[PET-OMat-S (machine-learned potential)] Y2Ir2Co (space group Immm): unit cell volume = 194.8 Å³, number of atoms in the cell = 10
[r²SCAN] B20-type manganese monogermanide (remark: doubtful): unit cell volume = 110.6 Å³, number of formula units Z = 4
[GGA-PBEsol] orthorhombic Si3GeSn2 (space group No. 44): unit cell volume = 298.9 Å³, number of atoms in the cell = 12
[r²SCAN] Cu2CdGeSTe3 (space group Cm): unit cell volume = 419.5 Å³, number of atoms in the cell = 16
[MS2] monoclinic K3Ta2AsS11 (space group No. 9): unit cell volume = 1739 Å³, number of atoms in the cell = 68
[r²SCAN] SrCaAu2Ga2 (space group C2/m): unit cell volume (12 atoms) = 278.7 Å³
[GGA-PBEsol] CaB2O4 (space group Cccm): unit cell volume (28 atoms) = 267.9 Å³
[r2SCAN+U] rhombohedral KCeO2 (space group No. 166): unit cell volume (hexagonal axes) = 216.2 Å³, number of atoms in the cell = 12
[MACE-MPA-0 (machine-learned potential)] HgPtF6 (space group R-3): unit cell volume (hexagonal axes, Z = 3) = 362.4 Å³
[SevenNet-0 (machine-learned potential)] hexagonal Y3PtAl3Si2 (space group No. 189): unit cell volume = 176.4 Å³, number of formula units Z = 1
[HSE] β-trilithium tantalate: unit cell volume = 596.5 Å³, number of formula units Z = 8, volume per atom = 9.320 Å³
[r2SCAN+rVV10] monoclinic CsK3Tl2Br6 (space group No. 12): unit cell volume (24 atoms) = 893.5 Å³
[DFT-LDA] tetragonal Bi2O2Se (bismuth oxyselenide) (space group No. 139): unit cell volume (Z = 2) = 176.7 Å³, volume per atom = 17.67 Å³
[HSEsol] MgSe (space group I-43m): unit cell volume (Z = 8) = 519.3 Å³
[GGA-PBEsol] hexagonal SrAgSb (space group No. 194): unit cell volume (6 atoms) = 164.1 Å³
[r²SCAN] Nb3V3C5N (space group P4/mmm): unit cell volume = 122.1 Å³, number of formula units Z = 1
[r²SCAN] tetragonal Ra2HCl2F (space group No. 129): unit cell volume = 306.4 Å³, number of formula units Z = 2
[PET-MAD-S 1.6 (machine-learned potential)] CdPbF6 (space group R-3): unit cell volume (hexagonal axes, 24 atoms) = 378.9 Å³, volume per atom = 15.79 Å³
[MACE-MPA-0 (machine-learned potential)] monoclinic Ga2Te2Se (space group No. 9): unit cell volume = 621.2 Å³, number of atoms in the cell = 20
[DFT-LDA] PbCdSeS (space group R3m): unit cell volume (hexagonal axes, 12 atoms) = 278.9 Å³
[GGA-PBEsol] rhombohedral CsAuCl6 (space group No. 148): unit cell volume (hexagonal axes, 24 atoms) = 679.0 Å³, volume per atom = 28.29 Å³
[PET-OMAD-S (machine-learned potential)] rhombohedral Pb3ZnSe2Te2 (space group No. 166): unit cell volume (hexagonal axes, Z = 3) = 669.4 Å³, volume per atom = 27.89 Å³
[r²SCAN] trigonal TiO2 (titania) (space group No. 152): unit cell volume = 177.1 Å³, number of formula units Z = 3
[PET-OMat (a learned potential that was trained on PBE), at its own relaxed structure and not DFT's] tetragonal TiAu2 (space group No. 139): unit cell volume (Z = 2) = 102.8 Å³
[r2SCAN+rVV10] LiSb2Se4 (space group Fd-3m): unit cell volume (56 atoms) = 1477 Å³
[PET-OMat-S (machine-learned potential)] orthorhombic LuCoZn (space group No. 74): unit cell volume (Z = 4) = 193.5 Å³
[GGA-PBE] tetragonal TiAlP2 (space group No. 115): unit cell volume (4 atoms) = 86.18 Å³
[r²SCAN] rhombohedral MgHfO3 (magnesium hafnate) (space group No. 148): unit cell volume (hexagonal axes) = 343.9 Å³, number of formula units Z = 6
[r2SCAN+rVV10] trigonal CoGeMoSe6 (space group No. 156): unit cell volume (9 atoms) = 183.0 Å³, volume per atom = 20.33 Å³
[GGA-PBE] trigonal Ni3AgAl6 (space group No. 164): unit cell volume (20 atoms) = 297.4 Å³
[SevenNet-l3i5 (machine-learned potential)] monoclinic Rb8GaNbO8 (space group No. 12): unit cell volume (Z = 2) = 839.6 Å³, volume per atom = 23.32 Å³
[HSE] tetragonal Ir2CuZn (space group No. 99): unit cell volume (Z = 1) = 54.27 Å³